First-principles data

Within HSE06 + SOC, conduction electrons in Sn3As2Te2S4 (R-3m) is found to have a Seebeck coefficient S at T = 900 K and doping concentration 1e+18 cm⁻³ of 23 μV K⁻¹, a Seebeck coefficient S at T = 900 K and doping concentration 1e+19 cm⁻³ of -51 μV K⁻¹ and a Seebeck coefficient S at T = 900 K and doping concentration 1e+20 cm⁻³ of -174 μV K⁻¹.